{"compound": "ordered Mg0.5Cd0.5Co", "space_group": "P4/mmm, no. 123", "method": "PBEsol", "remark": "not the ground state", "unit cell volume [Å³]": 56.25, "number of atoms in the cell": 4}